When BeZnCd2SeTe3 (space group Cm, monoclinic) is calculated with DFT-PBEsol, the volume of the conventional unit cell (16 atoms) is 444.8 Å³. When SbI3 (space group P-31m, trigonal) is calculated with PET-OMAD-S+D3(BJ) (machine-learned potential), the conventional cell volume is 290.1 Å³ and the number of atoms in the cell is 8. When ZnGa2PbN4 (space group Pmm2, orthorhombic) is calculated with DFT-PBEsol, the unit cell volume (Z = 1) is 103.1 Å³. When ScGa4AlSb6 (space group P3m1, trigonal) is calculated with OFR2, the unit cell volume is 353.0 Å³ and the number of formula units Z is 1. We ran MACE-MPA-0 (machine-learned potential) on Fe7Co (space group I4/mmm) and found that its conventional cell volume is 189.4 Å³, its number of formula units Z is 2 and its volume per atom is 11.84 Å³. We ran CAM-B3LYP on CsRb2BiF6 (space group R3, rhombohedral) and found that its unit cell volume (hexagonal axes) is 702.8 Å³ and its number of formula units Z is 3. We ran DFT-r2SCAN on Ge2N2O (space group I4/mmm, tetragonal) and found that its conventional cell volume (10 atoms) is 131.7 Å³. We ran DFT-HSE06 on ZrMoW2N2 (space group Amm2, orthorhombic) and found that its conventional cell volume is 155.8 Å³ and its number of formula units Z is 2. We ran DFT-r2SCAN on Ba2AuTlO4 (space group P4/mmm, tetragonal) and found that its unit cell volume (8 atoms) is 157.7 Å³. When HoO(OH) (space group R3m, rhombohedral) is calculated with r²SCAN+rVV10, the volume of the unit cell (hexagonal axes, 12 atoms) is 148.9 Å³. We ran PET-OMat-S (machine-learned potential) on GaAlB2Sb4 (space group Pmm2, orthorhombic) and found that its unit cell volume is 191.9 Å³, its number of formula units Z is 1 and its volume per atom is 23.98 Å³. When Au2NiSn (space group P4/mmm, tetragonal) is calculated with DFT-PBEsol, the unit cell volume is 65.63 Å³ and the number of formula units Z is 1. When antifluorite Be2C is calculated with PET-MAD-S 1.6 (machine-learned potential), the unit cell volume is 80.96 Å³ and the number of formula units Z is 4. When τ-boride Mo2Co21B6 is calculated with DFT-r2SCAN, the cell volume (Z = 4) is 1128 Å³ and the volume per atom is 9.720 Å³. When PdAg (space group P-6m2) is calculated with DFT-r2SCAN, the cell volume V is 31.98 Å³ and the number of atoms in the cell is 2. We ran PET-MAD-S 1.6 (machine-learned potential) on NiO (space group P42/mmc, tetragonal) and found that its unit-cell volume (4 atoms) is 38.81 Å³.